tetragonal Ga2AsP (100) [zincblende (110)]/tetragonal ZnSnP2 (110) was studied in HSE06 (remark: not checked against measurements), where its VBM of Ga2AsP relative to ZnSnP2 equals 0.14 eV and its CBM of Ga2AsP relative to ZnSnP2 equals 0.18 eV.
Within r2SCAN+rVV10 with HSE06 band edges, tetragonal PbTiO3 (100)/trigonal La2O3 (0001) is found to have a VBM of PbTiO3 relative to La2O3 of 0.489 eV and a CBM of PbTiO3 relative to La2O3 of -1.93 eV.